Calculated properties

We ran rev-vdW-DF2 on LiTlCl₄ [C2/m] and found that its mean electron effective mass is 0.48 m_e.

We ran r²SCAN on NdGa [Cmcm] and found that its electrons per atom (filled shells, Nd 5d) is 2.0, its band centre from the Fermi level (filled shells, Nd 5d) is -1.32 eV, its electrons per atom (filled shells, Ga 4s) is 1.1, its band centre from the Fermi level (filled shells, Ga 4s) is -5.90 eV, its electrons per atom (filled shells, Ga 4p) is 2.3 and its band centre from the Fermi level (filled shells, Ga 4p) is -1.50 eV.

When MgTi₂O₄ [I4₁/a] is calculated with r²SCAN+U, the volume is 11.2 Å³/atom.

When KNi₂(SeO₄)₂(OH)·H₂O [Cm] is calculated with r²SCAN+U, the mean spins with what they induce (Ni) is 2 μB.

We ran r²SCAN on Hf₂RhGa₂ [P4/mbm] and found that its interband ε2 (3 eV) is 15 and its interband ε2 (5 eV) is 8.1.

We ran r²SCAN+U on Eu₂MgNpO₆ [C2/m] and found that its electrons per atom (filled shells, Eu 5d) is 1.0, its band centre from the Fermi level (filled shells, Eu 5d) is -4.12 eV, its electrons per atom (filled shells, Eu 4f) is 6.5, its band centre from the Fermi level (filled shells, Eu 4f) is -0.68 eV, its electrons per atom (filled shells, Np 6d) is 1.6 and its band centre from the Fermi level (filled shells, Np 6d) is -4.78 eV.

When RbIn₄I₅ [I4/m] is calculated with r²SCAN+rVV10, the energy above hull is 57 meV/atom, the cohesive energy is 2.57 eV/atom, the density is 4.62 g/cm³ and the formation energy with spin-orbit coupling is -0.686 eV/atom.

When Li3MgAl4 [P-4m2] is calculated with PET-OMAD-S (machine-learned potential) (remark: without LO-TO splitting), the highest zone-center phonon frequency is 361 cm-1.

When V₂PdAgS₄ [P312] is calculated with PET-MAD-S 1.6 (machine-learned potential) (remark: without LO-TO splitting), the highest zone-center phonon frequency is 486 cm-1.

When tin-site niobium in chalcopyrite ZnSnSb₂ (growth conditions most conducive to defect formation) is calculated with r²SCAN+rVV10 with HSE06 band edges, the formation energy with Fermi level in mid gap is 2.30 eV.

We ran HSE06 on NdHfSbO6 [P312] (remark: 4f levels left out) and found that its calculated least direct gap is 5.42 eV.

We ran r²SCAN+rVV10 on CsLa₂CuSeS₃ [Cmcm] and found that its nearest neighbours (Cu–S) is 2.34 Å, its nearest neighbours (Cu–Se) is 2.51 Å, its nearest neighbours (La–S) is 2.86 Å and its nearest neighbours (Cs–Se) is 3.47 Å.